Calculated properties

DFT-HSE06 run on TiNbSi (Ima2) (remark: doubtful: it includes the strain energy of another functional's geometry) finished: E_form = -0.7 eV/atom
DFT-r2SCAN run on monoclinic In2N5NbZn2 (No. 4) finished: E_form = -0.4 eV/atom
r2SCAN+rVV10+SOC run on Pb3CdTe2S2 (Pmmm) finished: E_form = -0.4 eV/atom
DFT-r2SCAN run on hexagonal CeCuGe (No. 194) finished: E_form = -0.7 eV/atom
DFT-r2SCAN run on rhombohedral LiO6RuSr3 (No. 167) finished: E_form = -2.5 eV/atom
PET-OMAD-S (machine-learned potential) run on cubic RhTaTiW (No. 216) finished: E_form = -0.3 eV/atom
r2SCAN+rVV10 run on trigonal Br6NpSnTl (No. 163) finished: E_form = -1.3 eV/atom
r2SCAN+rVV10 run on orthorhombic As2Ga5SbSe3 (No. 25) (remark: doubtful: it includes the strain energy of another functional's geometry) finished: E_form = -0.5 eV/atom
r2SCAN+rVV10 run on monoclinic GeO6Sb3 (No. 4) finished: E_form = -1.4 eV/atom
r2SCAN+U run on triclinic Co3O12ScSr6 (No. 1) finished: E_form = -2.6 eV/atom
DFT-r2SCAN run on orthorhombic AsPRuSi (No. 62) finished: E_form = -0.3 eV/atom
r2SCAN+U+rVV10 run on orthorhombic CoMn2O6 (No. 64) finished: E_form = -1.4 eV/atom
BEEF-vdW run on tetragonal CrMn3Mo4 (No. 123) (remark: doubtful: it includes the strain energy of another functional's geometry) finished: E_form = 0.1 eV/atom
DFT-r2SCAN run on monoclinic Si6Sn (No. 11) finished: E_form = 0.0 eV/atom
DFT-HSE06 run on Sr2IrNi (R3m) (remark: doubtful: it includes the strain energy of another functional's geometry) finished: E_form = -0.2 eV/atom
r2SCAN+rVV10 run on Fr2Rb2CdSb2 (R-3m) finished: E_form = -0.5 eV/atom